DFT results

Formula	Symmetry	Functional	Remark	Result
RuPtCl₆	Fdd2	r2SCAN+U	-	mass per unit volume 4.51 g/cc
CdSrSbH	P3m1	r2SCAN	-	mass per unit volume 5.537 g/cc; nearest-neighbor distance averaged over all atoms 2.323 angstrom; lattice parameter along the a axis 4.658 angstrom; cell parameter along the c axis 5.152 angstrom; average distance from the Cd site to its first coordination shell 1.890 angstrom
GaNi₃As₃	Pm	r2SCAN+rVV10	-	mass per unit volume 7.36 g/cc; energy above the lowest-energy combination of other phases 53 meV atom⁻¹; crystal binding energy relative to isolated atoms 4.15 eV/atom; DOS(E_F) 0.40 per eV per atom
amorphous Sn₂₂.₉W₅.₃Zn₅O₆₆.₈	-	r2SCAN+rVV10	a learned potential made the glass	dens. 6.37 g/cc
Au₄Sr	I4/mmm	r2SCAN	elastically unstable	mass per unit volume 13.3 g/cc
SnScLi	F4̄3m	r2SCAN	-	mass per unit volume 3.76 g/cc; crystal binding energy relative to isolated atoms 3.41 eV/atom
InGeO₃	P3̄1m	r2SCAN	-	mass per unit volume 5.35 g/cc; energy above the lowest-energy combination of other phases 84 meV atom⁻¹; crystal binding energy relative to isolated atoms 4.60 eV/atom
Pb₂Pd₅	P4/mmm	r2SCAN	-	mass per unit volume 12.26 g/cc; energy above the lowest-energy combination of other phases 54 meV atom⁻¹; crystal binding energy relative to isolated atoms 3.99 eV/atom; DOS(E_F) 0.24 per eV per atom